Computed values

formula & symmetry & system & functional & remark & result & experimental value \\
\hline
Fe$_{3}$GaSn$_{2}$ & P6/mmm, No. 191 & (10$\bar{1}$1)-oriented surface & r²SCAN & - & electron work function 4.50 eV & - \\
LaY$_{3}$Au$_{2}$ & Pmc2$_{1}$, No. 26 & - & r²SCAN & - & N(E$_{F}$) with SOC 0.87 per eV per atom & - \\
AlVO$_{4}$ & Fd$\bar{3}$m, No. 227 & - & HSE & - & electron band mass 2.64 m_0 & - \\
GeP2S6 & R3 & - & r²SCAN+rVV10 & - & specific heat c$_{v}$ at 298 K 0.580 kJ/(kg K) & - \\
Ti$_{2}$O$_{3}$ & C2/c, No. 15 & - & r²SCAN+U & - & K$_{0}$ 180 GPa & Ti2O3 (R-3c): bulk modulus 207.6 GPa (adiabatic) \\
Ba2SrAg2 & P4/mbm & - & r²SCAN & - & shortest Ag–Ag distance 2.99 angstrom; shortest Ba–Ag bond length 3.55 angstrom; shortest Sr–Ag bond length 3.56 angstrom & - \\
TeSe & P1, No. 1 & - & r²SCAN+rVV10 & - & energy above the ground-state hull 2 meV atom⁻¹; crystal binding energy relative to isolated atoms 2.62 eV/atom; mass per unit volume 5.69 g/cm³; SOC-corrected formation energy -0.015 eV/atom & - \\
Ba6Au3P & P21/c & - & r²SCAN & - & mean atoms-in-molecules (AIM) basin volume for Ba 36.4 Å3; mean atoms-in-molecules (AIM) basin volume for Au 51.7 Å3; mean atoms-in-molecules (AIM) basin volume for P 42.4 Å3 & - \\
YGaO$_{3}$ & Pm$\bar{3}$m, No. 221 & on the lattice of LaGaO3 & HSE & - & mean distance to the closest neighbouring atom 2.097 angstrom; ⟨d$_{NN}$⟩ (Y site, 12-fold coordination) 2.739 angstrom & - \\
Tl$_{2}$ZnF$_{4}$ & I4/mmm, No. 139 & - & G0W0+BSE & - & index of refraction n at a wavelength of 589 nm accounting for electron-hole attraction 1.869 & - \\
CsMg2P3O10 & Pbcn & - & r²SCAN & - & band gap pressure coefficient 93.4 meV/GPa; theoretical ∂E$_{g}$/∂(ln V) -4.84 eV; theoretical dE_g^dir/d ln V -4.84 eV; bulk modulus under hydrostatic loading 51.9 GPa & - \\
BN & P$\bar{6}$m2, No. 187 & negative charge carriers (e⁻) & r²SCAN + SOC & - & maximum power factor per unit relaxation time (PF/τ) at 300 K 38 ×10¹⁰ W/(m K² s); maximum power factor per unit relaxation time (PF/τ) at 600 K 110 ×10¹⁰ W/(m K² s); maximum power factor per unit relaxation time (PF/τ) at 900 K 160 ×10¹⁰ W/(m K² s) & - \\
Li$_{6}$Co$_{2}$OF$_{11}$ & P1, No. 1 & - & HSE & - & theoretical band-gap energy 3.11 eV & - \\
Au3Ge2Sb2 & C2/m & - & r²SCAN & - & bare conduction-electron plasma energy E$_{p}$ 5.95 eV; lowest principal unscreened plasma frequency 4.16 eV; lowest volume plasmon energy E$_{p}$ 12.22 eV; plasmonic quality factor −ε$_{1}$/ε$_{2}$ at 633 nm 0.56; solar absorptance of an opaque sample 29 %; daylight transmission at 10 nm thickness 19 % & - \\
NiInHfS$_{3}$ & P$\bar{1}$, No. 2 & - & r²SCAN & - & density of states at the Fermi level 0.18 per eV per atom & - \\
HfOS & P2$_{1}$3, No. 198 & - & derived from HSE06, and from the study of doping limits (r²SCAN, against HSE06's band edges) & - & width of the Fermi-level window between the doping limits 3.44 eV & - \\
Ni5Si & P-62m & - & r²SCAN & - & d(log moment)/d(log volume) 4.26; bulk modulus under hydrostatic loading 232 GPa & - \\
Eu(TeO$_{3}$)Br & Pnma, No. 62 & - & r²SCAN & - & Te 5p orbital occupancy per atom 1.9; occupied Te 5p band center relative to the valence band maximum -3.98 eV; Br 4p orbital occupancy per atom 5.4; occupied Br 4p band center relative to the valence band maximum -1.04 eV; O 2p orbital occupancy per atom 4.9; occupied O 2p band center relative to the valence band maximum -2.38 eV & - \\
Ag$_{2}$GeO$_{3}$ & Cmc2$_{1}$, No. 36 & - & r²SCAN + SOC & The undoped crystal's own electrons and holes change the coefficient by 10 μV/K or more up to 10¹⁸ per cm³ at 300 K, up to 10²⁰ at 600 K and up to 10²⁰ at 900 K, and the second set's often at heavier doping and lower temperature too. Those values, of which some even have their sign reversed, hang on the gap, and on giving electrons and holes the same relaxation time. r2SCAN usually makes a gap too narrow. HSE06 gives these bands a gap of 1.18 eV & σ$_{a}$/τ (undoped, 300 K) 0.023 ×10¹⁸ per Ω m s; σ$_{a}$/τ (undoped, 600 K) 0.58 ×10¹⁸ per Ω m s; σ$_{a}$/τ (undoped, 900 K) 2.1 ×10¹⁸ per Ω m s; intrinsic b-axis conductivity normalised by the relaxation time τ at 300 K 0.026 ×10¹⁸ per Ω m s; intrinsic b-axis conductivity normalised by the relaxation time τ at 600 K 0.71 ×10¹⁸ per Ω m s; intrinsic b-axis conductivity normalised by the relaxation time τ at 900 K 2.7 ×10¹⁸ per Ω m s & - \\
CsCuS$_{6}$ & P$\bar{1}$, No. 2 & - & r²SCAN+rVV10 & - & electron DOS mass m$_{de}$ 1.3 m_0; effective conduction band density of states (300 K) 3.5e+19 cm⁻³; energy separation to the next conduction band 0.09 eV; hole effective mass m$_{p}$* 1.9 m_0; m*$_{DOS}$,h 1.8 m_0; N$_{V}$ (300 K) 5.9e+19 cm⁻³ & - \\
Ti$_{5}$Ir$_{7}$ & P$\bar{3}$m1, No. 164 & - & GGA-PBEsol & - & density of states within about 0.4 eV of the Fermi energy 1.158 states/eV per atom & - \\
amorphous La0.7Al0.3O1.5 on 4H-SiC & - & - & r²SCAN with hybrid band edges & a learned potential made the glass; this method failed a lab check: barrier for electrons & conduction band offset (La$_{0.7}$Al$_{0.3}$O$_{1.5}$ relative to 4H-SiC) 0.411 eV & - \\
FrHPo & Amm2 & (010) surface, 6.2 Å film & mBEEF & doubtful: it includes the strain energy of another functional's geometry & surface energy γ 0.13 J m-2 & - \\
AuCuSc$_{2}$Te$_{4}$ & I$\bar{4}$2m, No. 121 & on the lattice of AuCuIn2Te4 & HSE & - & theoretical minimum direct band gap 1.576 eV & - \\